Computed values

Sc₃SbBi₂ in No. 164 by r²SCAN -> volume of the conventional unit cell 159.3 Å³, number of atoms in the cell 6
Co₈B in No. 225 by r²SCAN -> volume of the conventional unit cell 372.6 Å³, number of atoms in the cell 36, volume per atom 10.35 Å³
Cd₂Zn₃Te₅ in No. 160 by Stillinger-Weber (force field) -> volume of the conventional unit cell (hexagonal axes) 914.3 Å³, number of atoms in the cell 30
Al₇As₄Sb₃ in No. 160 by PET-OMAD-S (machine-learned potential) -> volume of the conventional unit cell (hexagonal axes) 1069 Å³, number of atoms in the cell 42
zinc-blende BSb by PET-MAD-S 1.6 (machine-learned potential) -> volume of the conventional unit cell 144.4 Å³, number of formula units Z 4, volume per atom 18.06 Å³
ZrTi₃N₄ in No. 221 by PET-OMAD-S (machine-learned potential) -> volume of the conventional unit cell 80.16 Å³, number of atoms in the cell 8
Zr₃Co in No. 63 by r²SCAN -> volume of the conventional unit cell 318.9 Å³, number of formula units Z 4
Li2Ga2SeS3 in C2 by HSE -> volume of the conventional unit cell 333.2 Å³, number of formula units Z 2
face-centered cubic Pd by GGA-PBE -> volume of the conventional unit cell (4 atoms) 61.18 Å³, volume per atom 15.30 Å³
CsInTe₂ in No. 15 by r2SCAN+rVV10 -> volume of the conventional unit cell (Z = 4) 685.6 Å³
ScAlO3 in R32 by GGA-PBEsol -> volume of the conventional unit cell (hexagonal axes) 301.1 Å³, number of formula units Z 6
tetragonal TlS in No. 140 by optB86b-vdW -> volume of the conventional unit cell 416.8 Å³, number of atoms in the cell 16, volume per atom 26.05 Å³